Simulation summary

Task: estimate the r2SCAN meta-GGA result for BaP10 (space group Cmc21, No. 36).
Answer: bulk modulus 30 GPa

Q: What does r²SCAN + SOC give for hole carriers in Sn2S3 (space group P21/m, No. 11) (remark: The undoped crystal's own electrons and holes change the coefficient by 10 μV/K or more up to 10¹⁸ per cm³ at 600 K and up to 10¹⁹ at 900 K, and the second set's often at heavier doping and lower temperature too. Those values, of which some even have their sign reversed, hang on the gap, and on giving electrons and holes the same relaxation time. r2SCAN usually makes a gap too narrow. HSE06 gives these bands a gap of 0.95 eV)?
A: The Seebeck coefficient at 900 K (doping 1e+19 per cm³) is 271 μV/K, the Seebeck coefficient at 900 K (doping 1e+20 per cm³) is 242 μV/K and the Seebeck coefficient at 900 K (doping 1e+21 per cm³) is 107 μV/K.

Task: estimate the HSE06 hybrid DFT result for Mg3MoN4 (space group I-43m).
Answer: volume 10 Å³/atom

Q: What does r²SCAN+rVV10 give for TiCr2Te6 (space group C2/m, No. 12)?
A: The states at Fermi level with spin-orbit coupling is 0.34 per eV per atom.